DFT results

compound & symmetry & method & result \\
\hline
orthorhombic ScSbO$_4$ & P2$_1$2$_1$2 & r2SCAN+rVV10 & volume of the unit cell (Z = 2) 138.0 Å³ \\
monoclinic CoCu$_2$F$_6$ & C2/m & r2SCAN+U & volume of the conventional unit cell 217.3 Å³; number of formula units Z 2; volume per atom 12.07 Å³ \\